| crystal | symmetry | system | functional | remark | E_surf [J/m²] |
|---|---|---|---|---|---|
| γ-In2Se3 | P61 | (10-10) surface, ending in Se over In2Se3 | r²SCAN+rVV10 | - | 0.5 |
| monoclinic Pb7 S3 Se4(1 0 0) surface | C2/m | 8.6 Å thick film | r2SCAN meta-GGA | - | 0.4 |
| Sc2Mg2Ag | I4/mmm | (101) surface, ending in half a plane of Ag over Mg | r2SCAN meta-GGA | - | 1.2 |
| antifluorite Rb2O | Fm-3m | (110) surface | r²SCAN+rVV10 | - | 0.4 |
| tetragonal Pt2 Ta1(0 0 1) surface | I4/mmm | 12.6 Å thick film | HSE06 hybrid DFT | doubtful: it includes the strain energy of another functional's geometry | 2.5 |
| ScAlO3 perovskite | Pnma | (100) surface, ending in 2 O over Sc | r2SCAN meta-GGA | - | 1.8 |
| tetragonal Al1 Cr2(1 0 1) surface | I4/mmm | outermost layer Cr, subsurface Al | r2SCAN meta-GGA | - | 2.2 |
| trigonal Ga2 In1 Se3(0001) surface | P3̄1m | - | r²SCAN+rVV10 | - | 0.1 |